Calculated properties

intermetallic TaTi₃Mo₄ (Pmm2, #25) / HSEsol / average DOS within approximately ±0.2 eV of the Fermi level: 0.645 states/eV per atom